* β-Ga2O3 (space group C2/m), F on O's site next to Si on Ga's site: HSE06 net spin moment (charge +2) 0 μB